Computed values

Mg3ZrN2 (#164) by r²SCAN -> phonon-limited resistivity at 300 K along the best direction 8.27 μΩ cm, ratio of the highest to the lowest resistivity by direction 10.17, phonon-limited resistivity at 77 K by Ziman's formula in r2SCAN 1.13 μΩ cm, rise of the phonon-limited resistivity with temperature at 300 K in r2SCAN 0.422 % per K, Drude lifetime of the electrons at 300 K in r2SCAN 20.8 fs, plasma energy in r2SCAN 4.46 eV
MgHf (#129) by PBEsol -> phonon-limited resistivity at 300 K along the best direction 15.22 μΩ cm, ratio of the highest to the lowest resistivity by direction 2.09, phonon-limited resistivity at 77 K by Ziman's formula 3.22 μΩ cm, rise of the phonon-limited resistivity with temperature at 300 K 0.356 % per K, Drude lifetime of the electrons at 300 K 16.5 fs, plasma energy in PBEsol 4.01 eV
IrBe2 (I4/mmm) by PBEsol -> phonon-limited resistivity at 300 K along the best direction 9.23 μΩ cm, ratio of the highest to the lowest resistivity by direction 1.26, phonon-limited resistivity at 77 K by Ziman's formula 1.24 μΩ cm, rise of the phonon-limited resistivity with temperature at 300 K 0.43 % per K, Drude lifetime of the electrons at 300 K 12.9 fs, plasma energy in PBEsol 5.96 eV
CaZn5 (#191) by PBEsol -> phonon-limited resistivity at 300 K along the best direction 9.46 μΩ cm, ratio of the highest to the lowest resistivity by direction 1.47, resistivity at 300 K of a square wire 8 nm wide 17.4 μΩ cm
LuYSb2 (#123) by PBEsol -> phonon-limited resistivity at 300 K along the best direction 18.44 μΩ cm, ratio of the highest to the lowest resistivity by direction 1.20, phonon-limited resistivity at 77 K by Ziman's formula 3.46 μΩ cm, rise of the phonon-limited resistivity with temperature at 300 K 0.36 % per K, Drude lifetime of the electrons at 300 K 35.6 fs, plasma energy in PBEsol 2.57 eV
ScAuGe (#186) by PBEsol -> phonon-limited resistivity at 300 K along the best direction 41.62 μΩ cm, ratio of the highest to the lowest resistivity by direction 2.84, phonon-limited resistivity at 77 K by Ziman's formula 9.92 μΩ cm, rise of the phonon-limited resistivity with temperature at 300 K 0.35 % per K, Drude lifetime of the electrons at 300 K 40.2 fs, plasma energy in PBEsol 1.51 eV
PdCd (#123) by PBEsol -> phonon-limited resistivity at 300 K along the best direction 2.13 μΩ cm, ratio of the highest to the lowest resistivity by direction 1.97, phonon-limited resistivity at 77 K by Ziman's formula 0.62 μΩ cm, rise of the phonon-limited resistivity with temperature at 300 K 0.35 % per K, Drude lifetime of the electrons at 300 K 31.1 fs, plasma energy in PBEsol 7.04 eV
NiPtZn2 (P4/mmm) by PBEsol -> phonon-limited resistivity at 300 K along the best direction 3.58 μΩ cm, ratio of the highest to the lowest resistivity by direction 1.34, phonon-limited resistivity at 77 K by Ziman's formula 0.77 μΩ cm, rise of the phonon-limited resistivity with temperature at 300 K 0.354 % per K, Drude lifetime of the electrons at 300 K 26.8 fs, plasma energy in PBEsol 6.51 eV
PtAu (#123) by r²SCAN -> phonon-limited resistivity at 300 K along the best direction 5.21 μΩ cm, ratio of the highest to the lowest resistivity by direction 1.06, phonon-limited resistivity at 77 K by Ziman's formula in r2SCAN 1.13 μΩ cm, rise of the phonon-limited resistivity with temperature at 300 K in r2SCAN 0.343 % per K, Drude lifetime of the electrons at 300 K in r2SCAN 18.4 fs, plasma energy in r2SCAN 7.08 eV
YPdGa2 (#63) by PBEsol -> phonon-limited resistivity at 300 K along the best direction 22.93 μΩ cm, ratio of the highest to the lowest resistivity by direction 1.10, phonon-limited resistivity at 77 K by Ziman's formula 4.31 μΩ cm, rise of the phonon-limited resistivity with temperature at 300 K 0.35 % per K, Drude lifetime of the electrons at 300 K 11.1 fs, plasma energy in PBEsol 4.26 eV
SrPtAs (#194) by r²SCAN -> phonon-limited resistivity at 300 K along the best direction 33.35 μΩ cm
Li3NiNCl (#44) by PBEsol -> phonon-limited resistivity at 300 K along the best direction 1.47 μΩ cm, ratio of the highest to the lowest resistivity by direction 420.69, resistivity at 300 K of a square wire 8 nm wide 2.8 μΩ cm
Li2PtF (#166) by PBEsol -> phonon-limited resistivity at 300 K along the best direction 4.70 μΩ cm, ratio of the highest to the lowest resistivity by direction 46.36, phonon-limited resistivity at 77 K by Ziman's formula 1.13 μΩ cm, rise of the phonon-limited resistivity with temperature at 300 K 0.36 % per K, Drude lifetime of the electrons at 300 K 24.1 fs, plasma energy in PBEsol 5.39 eV
MgMo3N4 (#166) by PBEsol -> phonon-limited resistivity at 300 K along the best direction 17.13 μΩ cm, ratio of the highest to the lowest resistivity by direction 153.50, phonon-limited resistivity at 77 K by Ziman's formula 2.46 μΩ cm, rise of the phonon-limited resistivity with temperature at 300 K 0.42 % per K, Drude lifetime of the electrons at 300 K 7.6 fs, plasma energy in PBEsol 5.00 eV
SrMg2Pd2 (#139) by PBEsol -> phonon-limited resistivity at 300 K along the best direction 5.17 μΩ cm, ratio of the highest to the lowest resistivity by direction 1.38, phonon-limited resistivity at 77 K by Ziman's formula 1.15 μΩ cm, rise of the phonon-limited resistivity with temperature at 300 K 0.357 % per K, Drude lifetime of the electrons at 300 K 28.2 fs, plasma energy in PBEsol 5.23 eV
Sr2Pt2Al (Immm) by PBEsol -> phonon-limited resistivity at 300 K along the best direction 11.64 μΩ cm, ratio of the highest to the lowest resistivity by direction 4.31, phonon-limited resistivity at 77 K by Ziman's formula 3.70 μΩ cm, rise of the phonon-limited resistivity with temperature at 300 K 0.354 % per K, Drude lifetime of the electrons at 300 K 15.2 fs, plasma energy in PBEsol 4.00 eV
Ti2Ge2SbTe (P4mm) by PBEsol -> phonon-limited resistivity at 300 K along the best direction 21.97 μΩ cm, ratio of the highest to the lowest resistivity by direction 5.88, phonon-limited resistivity at 77 K by Ziman's formula 4.30 μΩ cm, rise of the phonon-limited resistivity with temperature at 300 K 0.37 % per K, Drude lifetime of the electrons at 300 K 17.6 fs, plasma energy in PBEsol 3.02 eV
RuRhAl2 (#225) by PBEsol -> phonon-limited resistivity at 300 K along the best direction 2.84 μΩ cm, ratio of the highest to the lowest resistivity by direction 1.00, phonon-limited resistivity at 77 K by Ziman's formula 0.30 μΩ cm, rise of the phonon-limited resistivity with temperature at 300 K 0.39 % per K, Drude lifetime of the electrons at 300 K 43.5 fs, plasma energy in PBEsol 6.29 eV
LiPt (#187) by r²SCAN -> phonon-limited resistivity at 300 K along the best direction 3.25 μΩ cm
TiGeSb (#129) by PBEsol -> phonon-limited resistivity at 300 K along the best direction 16.03 μΩ cm, ratio of the highest to the lowest resistivity by direction 3.78, phonon-limited resistivity at 77 K by Ziman's formula 2.65 μΩ cm, rise of the phonon-limited resistivity with temperature at 300 K 0.38 % per K, Drude lifetime of the electrons at 300 K 14.3 fs, plasma energy in PBEsol 4.01 eV
hafnium tin carbide (Hf2SnC) (#166) by PBEsol -> phonon-limited resistivity at 300 K along the best direction 17.09 μΩ cm, ratio of the highest to the lowest resistivity by direction 3.17, phonon-limited resistivity at 77 K by Ziman's formula 3.83 μΩ cm, rise of the phonon-limited resistivity with temperature at 300 K 0.37 % per K, Drude lifetime of the electrons at 300 K 8.4 fs, plasma energy in PBEsol 5.14 eV
ZrGa2 (#65) by PBEsol -> phonon-limited resistivity at 300 K along the best direction 16.26 μΩ cm, ratio of the highest to the lowest resistivity by direction 1.78, phonon-limited resistivity at 77 K by Ziman's formula 3.03 μΩ cm, rise of the phonon-limited resistivity with temperature at 300 K 0.363 % per K, Drude lifetime of the electrons at 300 K 14.6 fs, plasma energy in PBEsol 4.12 eV